First-principles data

Within r2SCAN, NbPd2Te3 [P21/m] is found to have a net moment of 0.00 μB per formula unit.

ZnRuHf$_2$ [Fm-3m, cubic] was studied in r2SCAN, where its total spin moment equals 0.00 μB/formula unit.